First-principles data

Task: estimate the DFT-r2SCAN result for Ag₂Ca₂Ba [I4/mmm, No. 139].
Answer: C_abs/V of a small sphere in water (400–700 nm) 61 μm²/μm³ and C_abs/V of a small sphere in water (700–1350 nm) 4.8 μm²/μm³

Task: estimate the PET-OMAD-S (machine-learned potential) result for Ta2Si [I4/mcm] (-1.5% biaxial strain in the (001) plane).
Answer: energy difference ΔE with respect to the unstrained lattice 6.621 meV/atom and mean in-plane stress σ_∥ (positive = tensile) -4.547 GPa

Task: estimate the DFT-r2SCAN result for V₂CAs [P6₃/mmc, No. 194].
Answer: dω/dP of the highest-frequency phonon 4.2 cm-1/GPa, Grüneisen parameter of the highest-frequency mode 1.42, smallest Gruneisen parameter of phonon modes at 50 cm-1 and above 1.15 and incompressibility 214 GPa

Task: estimate the DFT-r2SCAN result for CoCrV₆ [Cmmm, No. 65].
Answer: shear modulus G 55.8 GPa, tensile modulus 153 GPa, Poisson ratio 0.37, density 6.95 g/cm^3 and modulus of hydrostatic compression 199 GPa

Task: estimate the DFT-r2SCAN result for AlCoMn₂(210) surface [F4̄3m, No. 216].
Answer: E_vac − E_F 4.19 eV

Task: estimate the r2SCAN+rVV10 result for BaSiF₆(112̄0) (R3̄m) on top of Mg₃Sb₂(0001) (P3̄m1).
Answer: work of separation 0.53 J m-2, minimum distance across the interface d_min 2.01 Å and interfacial dipole -0.29 eV

Q: What does HSE06+D3(BJ) give for C₂₆H₁₆O₂ [P2₁/c, No. 14] (+3% biaxial strain in the (010) plane, other dimensions held) (remark: doubtful: the cell isn't fully relaxed)?
A: The calculated E_gap is 2.68 eV.

Q: What does DFT-r2SCAN give for an a-SiO₂/mostly crystalline HfO₂ interface with a 50/50 Ag/V mixed-oxide layer (remark: a learned potential made the glass)?
A: The Vth change is -0.588 V, the increase in stack thickness is 2.763 Å and the formation energy E_f per cation (crystalline oxide reference) is -0.265 eV.